Calculated properties

r²SCAN gives tetragonal AlFe₂Mn (P4/mmm, #123) (remark: doubtful; without LO-TO splitting) a highest phonon wavenumber at q = 0 (without LO–TO splitting) of 368 1/cm.